Within r2SCAN, ordered Ba₀.₅Sr₀.₅Mg₀.₅Zn₀.₅ in P4mm, No. 99 is found to have a worst-axis ρ_0λ of 31.4 ×10⁻¹⁶ Ω m².

Ba2Au2In in Cmmm was studied in r2SCAN, where its indium 5p occupation number per atom equals 2.6 and its occupied In 5p band centre relative to E_F equals -1.39 eV.

MgZrPd₂Bi₂ in I4̄2d, No. 122 (for T = 300 K) was studied in r2SCAN (remark: metallic, and in good metals electrons carry most of the heat; the lattice part leaves out scattering by electrons, so may be too high), where its phonon thermal conductivity equals 4.9 W m-1 K-1, its κ_L (isotopically pure) equals 4.9 W m-1 K-1, its lattice thermal conductivity at a crystallite size of 100 nm equals 2.6 W m-1 K-1, its lattice thermal diffusivity α_L equals 2.8 mm²/s, its C_V equals 1.76 MJ/(m³ K) and its anharmonic phonon linewidth as a percentage of phonon frequency (weighted by heat capacity) equals 0.97.

montroydite (mercury oxide) in Pnma, No. 62 (for T = 300 K) was studied in r2SCAN+rVV10, where its median speed of heat-carrying phonons along the lowest-κ direction equals 0.92 km s⁻¹ and its median phonon lifetime (heat-carrying modes, minimum-κ direction) equals 6.8 ps.

Gd₆BCl₁₂ in R3̄, No. 148 was studied in r2SCAN+rVV10, where its n-type DOS effective mass equals 2.6 m_0, its N_c at 300 K equals 1.1e+20 per cm³, its energy offset of the next same-spin conduction band equals 0.00 eV, its separation between E_c↑ and E_c↓ equals 0.38 eV, its m_h* equals 1.9 m_0 and its valence band DOS mass equals 1.2 m_0.

La₃Pt₇Ga₄ in C2/m, No. 12 was studied in r2SCAN, where its worst-axis ρ_0λ equals 34.7 ×10⁻¹⁶ Ω m².

Within PBEsol, ordered Mg₀.₄Hg₀.₆Te in I4̄m2, No. 119 is found to have a density of 6.272 g/cm3, a mean NN distance of 2.800 Å, an a-axis length of 4.614 Å, a unit-cell edge length c of 32.05 Å and a mean distance between the magnesium site and the 4 closest atoms of 2.787 Å.

monoclinic double perovskite Sr₂SmNbO₆ was studied in r2SCAN, where its n-type DOS effective mass equals 0.91 m_0, its N_c at 300 K equals 2.2e+19 per cm³, its energy separation between the two lowest conduction bands equals 0.08 eV, its m_h* equals 6.2 m_0, its valence band DOS mass equals 14 m_0 and its N_v at 300 K equals 1.3e+21 per cm³.

Within r2SCAN, a (100)-oriented surface of calcium hafnium sulfide in Pnma, No. 62 (terminated by 2 S over Ca, from the bulk band edges) is found to have a VBM depth below vacuum of 6.30 eV.

C₂₀H₁₉N in P1̄, No. 2 was studied in r2SCAN+rVV10, where its EFG tensor eigenvalue V_zz for N equals -9.64 ×10²¹ V/m², its η of the EFG at N equals 0.23, its N quadrupolar coupling constant C_Q (absolute value) equals 4.77 MHz and its maximum nitrogen nuclear quadrupole resonance (NQR) frequency equals 3.85 MHz.

an In₀.₆₂₅Ga₀.₃₇₅As₀.₄₃₇₅P₀.₅₆₂₅/In₀.₅₆₂₅Al₀.₄₃₇₅As₀.₉₃₇₅P₀.₀₆₂₅ heterostructure on InP(001) was studied in HSE06 with spin–orbit coupling, where its conduction-band edge of In₀.₅₆₂₅Al₀.₄₃₇₅As₀.₉₃₇₅P₀.₀₆₂₅ above that of In₀.₆₂₅Ga₀.₃₇₅As₀.₄₃₇₅P₀.₅₆₂₅ equals 0.265 eV, its valence-band edge of In₀.₆₂₅Ga₀.₃₇₅As₀.₄₃₇₅P₀.₅₆₂₅ above that of In₀.₅₆₂₅Al₀.₄₃₇₅As₀.₉₃₇₅P₀.₀₆₂₅ equals 0.069 eV, its calculated E_g(In₀.₆₂₅Ga₀.₃₇₅As₀.₄₃₇₅P₀.₅₆₂₅) equals 1.007 eV and its calculated E_g(In₀.₅₆₂₅Al₀.₄₃₇₅As₀.₉₃₇₅P₀.₀₆₂₅) equals 1.341 eV.

Within PBEsol, a neutral Hg vacancy (next to 1 S, 1 Se and 2 Te) in Hg4SSe2Te in P1 (32-atom cell, from the pure elements) is found to have a formation energy E_f of 1.59 eV.

Within HSE06, SrPbS2O8 in P-3m1 is found to have a lowest ω_opt(Γ) (< 0 if imaginary) of -75.84 cm⁻¹.

BaZn₂(BO₃)₂ in P2₁2₁2₁, No. 19 was studied in r2SCAN, where its mean linear CTE at 300 K equals 7.6 10⁻⁶/K, its mean α_L (300–1000 K) equals 8.9 10⁻⁶/K, its mean linear CTE at 300 K (full QHA) equals 7.9 10⁻⁶/K, its thermodynamic Gruneisen parameter (300 K) equals 0.74, its (∂P/∂T)_V at 300 K equals 1.6 MPa/K and its zero-point volume expansion equals 0.74 % of volume.

ordered Ge₀.₃₇₅Si₀.₆₂₅ in P4̄m2, No. 115 was studied in rev-vdW-DF2, where its volume per atom equals 21.5 Å^3/atom.

In substituting for Pb in PbBrI in Pnma, No. 62 (1/8 substitution) was studied in PBE0-1/3, where its calculated energy separation between the highest filled and lowest empty states equals 2.064 eV, its total spin moment per cell equals 1 μB and its maximum spin magnetic moment on a single atom equals 0.336 μB.

Cd6Se2Te3S in C2 was studied in r2SCAN, where its lowest ω_opt(Γ) (< 0 if imaginary) equals -34.73 cm⁻¹.

Within r2SCAN+rVV10, TaP₄S₄Cl₅ in P1̄, No. 2 is found to have a splitting of the top two valence bands of 0.01 eV.

Within r2SCAN, La2Be2O5 in C2/c (at 300 K) is found to have a force from third-order IFCs as % of that from second-order IFCs at classical thermal displacements of 13, a percentage share of four-phonon interactions in the scattering of heat-conducting phonons of 20 and a percentage of lattice thermal conductivity from wave-like tunnelling of 22.

Within r2SCAN, Ge₂ON₂ in Imm2, No. 44 is found to have a square of the largest thickness-shear coupling factor k of 5.2 %, a maximum effective transverse piezoelectric coefficient e_31,f of 0.38 C/m2 and an energy harvesting figure of merit in the optimum orientation of 2.4 GPa.

The 193Ir Mössbauer spectrum of Ca₂RuIr₃Si₄ in P4̄m2, No. 115 was studied in r2SCAN, where its ⟨δ⟩ relative to Ir metal equals 1.13 mm/s.

trigonal HfS₂(0001) on hexagonal BN(0001) was studied in r2SCAN+rVV10 with HSE06 band edges, where its valence-band edge of HfS₂ above that of BN equals -0.13 eV and its conduction-band edge of HfS₂ above that of BN equals -3.80 eV.

Within r2SCAN, CoIrGaAl in P4mm, No. 99 is found to have a reflectivity (450 nm) of 40 %, a reflectivity (550 nm) of 44 %, a reflectivity (633 nm) of 47 % and a reflectivity (650 nm) of 48 %.

Mn2HfMoO8 in Cmmm was studied in PBEsol, where its volume per atom equals 10.4 Å^3/atom.